Computed values

- Ca4NF5 [Immm, No. 71]: HSE06 volume of the conventional unit cell 302.6 Å³, number of atoms in the cell 20
- KFeGeO4 [P321]: r2SCAN+U volume of the conventional unit cell (14 atoms) 234.1 Å³
- ZnRbSb [P-6m2, No. 187]: PBEsol volume of the conventional unit cell 98.57 Å³, number of formula units Z 1
- RbMgSbI6 [P312]: BEEF-vdW volume of the conventional unit cell (Z = 1) 430.0 Å³, volume per atom 47.78 Å³
- Al3CuLa [Fmm2, No. 42]: SG4 volume of the conventional unit cell (Z = 4) 383.8 Å³, volume per atom 19.19 Å³
- In2SeS [P3m1]: PBE+D3(BJ) volume of the conventional unit cell 219.5 Å³, number of formula units Z 2
- Lu2Si2Se7 [C2/m, No. 12]: MACE-MPA-0 (machine-learned potential) volume of the conventional unit cell (Z = 2) 626.3 Å³
- 4H-stannic sulfide: LDA volume of the conventional unit cell (Z = 2) 130.5 Å³
- ZnSe [P42/mnm]: r2SCAN volume of the conventional unit cell (8 atoms) 191.2 Å³, volume per atom 23.90 Å³
- Ti4Al2CN [P-31m]: PET-OMAD-S (machine-learned potential) volume of the conventional unit cell 317.1 Å³, number of atoms in the cell 24
- zirconium(III) chloride [Cmcm, No. 63]: r2SCAN+D4 volume of the conventional unit cell 396.6 Å³, number of atoms in the cell 16
- delta′-dititanium nitride: PET-OMat-S (machine-learned potential) volume of the conventional unit cell 153.3 Å³, number of formula units Z 4
- Ba4SiGe3 [Cm]: SevenNet-l3i5 (machine-learned potential) volume of the conventional unit cell (16 atoms) 542.5 Å³
- NaNbSi2O7·3H2O [P1, No. 1]: r2SCAN volume of the conventional unit cell (Z = 2) 388.0 Å³
- AuScHg [Cmcm, No. 63]: HISS volume of the conventional unit cell 237.8 Å³, number of formula units Z 4, volume per atom 19.82 Å³
- RuAl [R-3m, No. 166]: PBE volume of the conventional unit cell (hexagonal axes, 6 atoms) 85.50 Å³